Simulation summary

r²SCAN+rVV10 gives La5NiTe2 [Pbam] an E above hull of 18 meV/atom, a cohesive energy of 4.87 eV/atom, a total DOS at the Fermi energy of 0.96 per eV per atom, a γ_bare of 18.08 mJ/(mol K²), a density ρ of 6.92 g/cm³ and a ΔE_f with SOC of -0.981 eV/atom.
r2SCAN gives the Ba-Pd-Pt-Ga compound BaPdPtGa3 [Cmcm] an E above hull of 100 meV/atom, a cohesive energy of 4.04 eV/atom, a total DOS at the Fermi energy of 0.43 per eV per atom, a γ_bare of 6.06 mJ/(mol K²), a density ρ of 7.80 g/cm³ and a ΔE_f with SOC of -0.647 eV/atom.
r2SCAN predicts that the Ni-Ir-Ga compound Ni8Ir2Ga [C2/m] has an E above hull of 26 meV/atom, a cohesive energy of 5.02 eV/atom, a total DOS at the Fermi energy of 1.02 per eV per atom, a γ_bare of 26.5 mJ/(mol K²), a density ρ of 12.12 g/cm³ and a ΔE_f with SOC of -0.088 eV/atom.
r2SCAN gives ordered BaMg0.8Zn0.2 [P4/mmm] an E above hull of 33 meV/atom, a cohesive energy of 1.92 eV/atom, a total DOS at the Fermi energy of 0.76 per eV per atom, a γ_bare of 3.58 mJ/(mol K²) and a density ρ of 3.51 g/cm³.
r2SCAN gives ordered Hf0.25Zr0.5Ti0.25 [I-4m2] an E above hull of 127 meV/atom, a cohesive energy of 5.50 eV/atom, a total DOS at the Fermi energy of 1.33 per eV per atom, a γ_bare of 3.14 mJ/(mol K²), a density ρ of 7.84 g/cm³ and a ΔE_f with SOC of 0.101 eV/atom.
r2SCAN predicts that the Ni-In-Sn compound Ni4InSn6 [I-42m] has an E above hull of 135 meV/atom, a cohesive energy of 3.72 eV/atom, a total DOS at the Fermi energy of 0.53 per eV per atom, a γ_bare of 13.8 mJ/(mol K²), a density ρ of 8.22 g/cm³ and a ΔE_f with SOC of -0.030 eV/atom.
r2SCAN gives CaAg2Au4 [I4/mmm] an E above hull of 6 meV/atom, a cohesive energy of 3.45 eV/atom, a total DOS at the Fermi energy of 0.33 per eV per atom, a γ_bare of 5.46 mJ/(mol K²), a density ρ of 12.65 g/cm³ and a ΔE_f with SOC of -0.374 eV/atom.
r2SCAN predicts that barium scandium ruthenium oxide (Ba3ScRu2O9) [P-3m1] has an E above hull of 6 meV/atom, a cohesive energy of 5.74 eV/atom, a total DOS at the Fermi energy of 0.18 per eV per atom, a γ_bare of 6.3 mJ/(mol K²) and a density ρ of 6.69 g/cm³.
r2SCAN gives Ag2ZrSn [P4/mmm] an E above hull of 98 meV/atom, a cohesive energy of 3.87 eV/atom, a total DOS at the Fermi energy of 0.38 per eV per atom, a γ_bare of 3.60 mJ/(mol K²), a density ρ of 8.82 g/cm³ and a ΔE_f with SOC of -0.200 eV/atom.
r2SCAN gives the Y-Pd-Pt compound YPd2Pt3 [P6/mmm] an E above hull of 37 meV/atom, a cohesive energy of 5.57 eV/atom, a total DOS at the Fermi energy of 0.76 per eV per atom, a γ_bare of 10.74 mJ/(mol K²), a density ρ of 13.73 g/cm³ and a ΔE_f with SOC of -0.669 eV/atom.
r2SCAN gives the La-Mg-Ag-In compound LaMgAg4In2 [R-3m] an E above hull of 63 meV/atom, a cohesive energy of 3.00 eV/atom, a total DOS at the Fermi energy of 0.47 per eV per atom, a γ_bare of 8.88 mJ/(mol K²) and a density ρ of 7.89 g/cm³.
r2SCAN gives the Fe-Al compound Fe5Al3 [Cmmm] an E above hull of 82 meV/atom, a cohesive energy of 4.41 eV/atom, a total DOS at the Fermi energy of 0.66 per eV per atom, a γ_bare of 12.56 mJ/(mol K²) and a density ρ of 5.96 g/cm³.
r2SCAN predicts that V6Rh12Zn [R-3] has an E above hull of 86 meV/atom, a cohesive energy of 5.35 eV/atom, a total DOS at the Fermi energy of 0.82 per eV per atom, a γ_bare of 36.5 mJ/(mol K²) and a density ρ of 10.34 g/cm³.
r2SCAN predicts that lanthanum magnesium copper silicide (LaMgCu2Si2) [P-3m1] has an E above hull of 43 meV/atom, a cohesive energy of 4.28 eV/atom, a total DOS at the Fermi energy of 0.37 per eV per atom, a γ_bare of 5.16 mJ/(mol K²) and a density ρ of 5.40 g/cm³.
r2SCAN predicts that the Mn-Pt-Zn compound MnPt2Zn8 [Immm] has an E above hull of 42 meV/atom, a cohesive energy of 2.72 eV/atom, a total DOS at the Fermi energy of 0.27 per eV per atom, a γ_bare of 7.0 mJ/(mol K²), a density ρ of 10.07 g/cm³ and a ΔE_f with SOC of -0.310 eV/atom.
r2SCAN predicts that Nb12PtZn3 [Pmmm] has an E above hull of 50 meV/atom, a cohesive energy of 5.60 eV/atom, a total DOS at the Fermi energy of 0.98 per eV per atom, a γ_bare of 37.0 mJ/(mol K²), a density ρ of 9.13 g/cm³ and a ΔE_f with SOC of -0.150 eV/atom.